DFT results

[r2SCAN+rVV10] LiCaSb (space group Pnma): principal EFG component Vzz at Ca = 1.00 10²¹ V/m², EFG asymmetry parameter η at Ca = 0.33, frequency of the highest ⁴³Ca NQR transition = 0.21 MHz, ⁴³Ca quadrupolar coupling constant = 0.98 MHz